{"compound": "Li2AmN2", "space_group": "P-3m1, no. 164", "method": "HSE", "calculated bandgap [eV]": 0.0}
{"compound": "KAgZn3O4", "space_group": "Cm, no. 8", "method": "HSE", "calculated bandgap [eV]": 1.7}